First-principles data

Q: What does r²SCAN give for BaP4O11 (space group P21/c, #14)?
A: The electron effective mass along [010] is 0.56 mₑ, the electron effective mass me* at 7° from the (001) normal is 0.60 mₑ and the me* (7° from [100]) is 0.68 mₑ.

Task: estimate the GGA-PBEsol result for TaNi6Zn (space group P-6m2).
Answer: min. optical phonon freq. at Γ (imag. as negative) 100.9 cm^-1, ρab (phonon-limited, 300 K) 29.12 μΩ cm, phonon-limited resistivity along the c axis at room temperature 17.44 μΩ cm, λ 0.141 and electron MFP at room temperature 12.98 nm

Task: estimate the r2SCAN+rVV10 result for Bi2AuSe2 (space group P21/m, #11).
Answer: bare intraband plasma frequency ħω_p 2.25 eV, lowest unscreened intraband plasma energy over electric-field directions 1.35 eV, lowest plasmon energy 15.38 eV, solar energy absorption of an opaque layer 49 %, visible transmittance T_vis at a film thickness of 10 nm 19 % and spectral extent of optical hyperbolicity 0.19 eV

Q: What does HSE give for cubic double perovskite strontium aluminum niobate (under uniaxial strain of +4.5% in the [111] direction)?
A: The computed Eg^dir is 4.306 eV.

Q: What does r²SCAN give for ScZrPtGa (space group Amm2)?
A: The Sc-site Vzz is 1.59 ×10²¹ V/m², the EFG asymmetry parameter η at the Sc site is 0.49, the Sc quadrupolar coupling constant CQ (absolute value) is 8.44 MHz, the highest pure quadrupole resonance frequency of scandium is 1.76 MHz and the Zr-site Vzz is 4.37 ×10²¹ V/m².

Q: What does r²SCAN give for Ba2CaPd4Ge3 (space group P-4m2, #115)?
A: The λ at the reflectance dip is 520 nm and the reflectivity at the dip is 33 %.

Task: estimate the r²SCAN result for Zr5Mn4Rh (space group P4/mmm, #123).
Answer: maximum local spin magnetic moment μ_spin within a sphere 3.70 μ_B

Task: estimate the r²SCAN result for HfTiN2 (space group R-3m).
Answer: electronic density of states near the Fermi level (within about 0.4 eV) 0.399 states/eV per atom

Q: What does r2SCAN+rVV10 give for PbGeS3 (space group P21/c)?
A: The elastic modulus c11 is 37.6 GPa, the elastic modulus c12 is 15.4 GPa, the elastic modulus c13 is 15.5 GPa, the elastic modulus c22 is 38.9 GPa, the elastic modulus c23 is 23.7 GPa and the elastic modulus c33 is 71.8 GPa.

Task: estimate the r2SCAN+rVV10 result for 2H-MoS2 (space group P63/mmc).
Answer: formation energy -1.0 eV/atom
Experiment gives it a formation enthalpy of -65.8 kcal/mol (298 K).

Q: What does strained cells' stresses (r2SCAN) give for Zn3Se2S (space group Cc, #9)?
A: The longitudinal modulus used as AMSET input is 112 GPa.

Task: estimate the HSE result for a (110)-oriented slab of Fe3PtNi2 (roughly 7 angstroms thick, using the ordered phase's crystallographic axes, outermost iron atoms replaced by manganese).
Answer: electron work function 4.5 eV